Computed values

Crystal; Space group; Functional; Remark; Result
NbV4Mo; F-43m, No. 216; r2SCAN; -; "C11 309 GPa; C12 166 GPa; C44 75.7 GPa"
Rb4KNp3O12; Im-3m, No. 229; r2SCAN shifted to the HSE06 gap; -; "threshold energy for direct absorption of 10 per micrometer 4.23 eV; direct absorption coefficient at 589 nm 0.00 per μm; η_max of an ideal 0.5 μm thick solar cell (direct transitions only) 0.2 %"
amorphous Ni32Fe30Ta20P18; -; r2SCAN; a learned potential made the glass; "harmonic specific heat at 100 K 0.179 J/g·K; harmonic specific heat at 150 K 0.236 J/g·K; harmonic specific heat at 200 K 0.267 J/g·K; harmonic specific heat at 250 K 0.284 J/g·K; harmonic specific heat at 300 K 0.295 J/g·K; harmonic specific heat at 400 K 0.306 J/g·K"
Mg5NiZn4; P4/mmm, No. 123; r2SCAN; -; bulk elastic modulus 64 GPa